Computed values

Cd3CS [Pmmm, no. 47] by RPBE -> unit cell volume (5 atoms) 108.4 Å³
indium monotelluride [I4/mcm, no. 140] by r²SCAN -> unit cell volume (Z = 8) 533.4 Å³
MoSeS [P-6m2] by PET-MAD-S 1.6+D3(BJ) (machine-learned potential) -> unit cell volume 230.5 Å³, number of atoms in the cell 12, volume per atom 19.21 Å³
CuPt-ordered In2PAs [R3m] by r²SCAN -> volume of the unit cell (hexagonal axes, 12 atoms) 325.1 Å³, volume per atom 27.09 Å³
Zn2SSe [P3m1] by GGA-PBEsol -> cell volume 83.21 Å³, number of formula units Z 1
Pd2Ni2GeTa [P4mm] by BEEF-vdW -> cell volume V 89.73 Å³, number of formula units Z 1
Cd2Zn2SeTe3 [P-4m2, no. 115] by HSE -> cell volume 243.5 Å³, number of atoms in the cell 8, volume per atom 30.43 Å³
MgPtMoO6 [P2/c] by r²SCAN -> conventional cell volume 780.5 Å³, number of atoms in the cell 72, volume per atom 10.84 Å³